First-principles data

Crystal & Symmetry & Functional & Polycrystalline shear wave velocity [km s⁻¹] & Debye temperature from elastic constants [K] \\
\hline
Cu3Al2InO6 & C2/m & PET-OMAD-S (machine-learned potential) & 3.313 & 496.4 \\